Calculated properties

PBEsol run on hexagonal SrCu₂Au₃ (P6/mmm, no. 191) finished: unit-cell volume (6 atoms) = 111.4 Å³, volume per atom = 18.57 Å³
rev-vdW-DF2 run on orthorhombic SrSb₂SeF (Cmcm, no. 63) finished: unit-cell volume = 516.6 Å³, number of atoms in the cell = 20, volume per atom = 25.83 Å³
r²SCAN+rVV10 run on orthorhombic HfGeSe₃ (Pnma, no. 62) finished: cell volume (Z = 4) = 519.8 Å³
PBEsol run on rhombohedral BaTiO₃ finished: cell volume V (hexagonal axes) = 190.4 Å³, number of formula units Z = 3
PBE+D3(BJ) run on NbWMo2S8 (Pmm2) finished: cell volume (Z = 1) = 210.7 Å³
SOGGA run on tetragonal Pb₄SbAsBr₂ (I4̄m2, no. 119) finished: conventional cell volume = 492.8 Å³, number of atoms in the cell = 16
r2SCAN run on orthorhombic Sc₃ZnN (Imma, no. 74) finished: unit cell volume = 334.8 Å³, number of atoms in the cell = 20, volume per atom = 16.74 Å³
HSE06 run on hexagonal Sn₂Te (P6₃/mmc, no. 194) finished: cell volume = 180.0 Å³, number of atoms in the cell = 6
r²SCAN+rVV10 run on MgSb2O6 (P-31m) finished: unit cell volume (Z = 1) = 103.9 Å³, volume per atom = 11.54 Å³
r2SCAN run on orthorhombic K₂BaWO₅ (Imm2, no. 44) finished: unit cell volume = 297.5 Å³, number of formula units Z = 2, volume per atom = 16.53 Å³
r2SCAN run on Hf4MnRh3 (P4/mmm) finished: unit-cell volume (Z = 1) = 134.2 Å³
PET-OMat-S+D3(BJ) (machine-learned potential) run on triclinic YVS₄ (P1̄, no. 2) finished: cell volume V = 278.5 Å³, number of formula units Z = 2